DFT results

Hg<sub>5</sub>ZnSe<sub>2</sub>Te<sub>4</sub> (space group P3m1, trigonal) / PBEsol+U / unit cell volume 377.8 Å³ / number of atoms in the cell 12 / volume per atom 31.48 Å³
Al4TeS3 (space group Cm) / r2SCAN+D3(BJ) / unit cell volume 391.9 Å³ / number of formula units Z 2
Cd<sub>5</sub>S<sub>2</sub>Se<sub>3</sub> (space group R-3m, rhombohedral) / r2SCAN meta-GGA / unit cell volume (hexagonal axes) 656.1 Å³ / number of formula units Z 3
Ba<sub>2</sub>GeO<sub>4</sub> (space group Ama2, orthorhombic) / r2SCAN meta-GGA / unit cell volume (Z = 4) 502.6 Å³ / volume per atom 17.95 Å³
Bi<sub>5</sub>V<sub>3</sub>O<sub>15</sub> (space group P1, triclinic) / r2SCAN+U / unit cell volume 322.5 Å³ / number of atoms in the cell 23
KNaSb<sub>2</sub>O<sub>6</sub> (space group R-3, rhombohedral) / r2SCAN meta-GGA / unit cell volume (hexagonal axes) 2547 Å³ / number of formula units Z 18 / volume per atom 14.15 Å³
RuCu<sub>2</sub>Al<sub>6</sub> (space group P-3m1, trigonal) / DFT (PBE) / unit cell volume 149.0 Å³ / number of atoms in the cell 9
LiLuNiPb (space group F-43m, cubic) / r2SCAN meta-GGA / unit cell volume (Z = 4) 276.0 Å³
Mg<sub>2</sub>Ge (space group P4/nmm, tetragonal) / vdW-DF3-opt2 / unit cell volume (6 atoms) 122.2 Å³
LaCo<sub>3</sub> (space group R-3m, rhombohedral) / r2SCAN meta-GGA / unit cell volume (hexagonal axes) 424.3 Å³ / number of formula units Z 6 / volume per atom 17.68 Å³
Li<sub>2</sub>O<sub>2</sub> (space group C2/m, monoclinic) / r2SCAN meta-GGA / unit cell volume 70.24 Å³ / number of atoms in the cell 8
Cd<sub>5</sub>S<sub>3</sub>Se<sub>2</sub> (space group I-4m2, tetragonal) / DFT (PBEsol) / unit cell volume 520.4 Å³ / number of formula units Z 2